Calculated properties

With r²SCAN+SOC, we obtain for C5H10N10O2 (space group P-1) a valence spin splitting of 0.00 meV, a valence spin splitting coefficient α of 0.00 eV Å, a conduction spin splitting of 0.00 meV and a conduction spin splitting coefficient α of 0.00 eV Å.